Computed values

1. Bi2SeCl (No. 166), temperature: 300: a constant relaxation time in r2SCAN with spin-orbit coupling undoped Seebeck coefficient at 300 K -18 μV K⁻¹
2. NaCu3Se2 (C2/m), temperature: 300: a constant relaxation time in r2SCAN with spin-orbit coupling undoped Seebeck coefficient at 300 K -85 μV K⁻¹